| formula | symmetry | theory | net magnetic moment [μB/formula unit] |
|---|---|---|---|
| Mn₄SrO₈ | I4/m, no. 87 | r2SCAN | 0.00 |